DFT results

Cu₄Au₂Be₂Te₃ [P4̄m2] by r²SCAN → cell volume V (Z = 1) 206.1 Å³